Simulation summary

crystal; functional; volume of the conventional unit cell (Z = 4) [Å³]; volume per atom [Å³]
NaCl-type cerium monosulfide; DFT (PBEsol); 175.4; 21.92